[r2SCAN+U] strontium nickel osmium oxide (SrNiOsO6) (space group P312): shortest Os–O bond length = 1.85 angstrom, shortest Ni–O bond length = 2.02 angstrom, shortest Sr–O bond length = 2.53 angstrom
[r2SCAN+rVV10] AsInS (space group P2_1/m): slope of ω(P) for the highest-energy phonon = 2.4 cm-1/GPa, Grueneisen coefficient of the highest-lying vibrational mode = 0.48, lowest Grüneisen parameter among modes from 50 cm-1 upward = -0.2, bulk modulus (K) = 59 GPa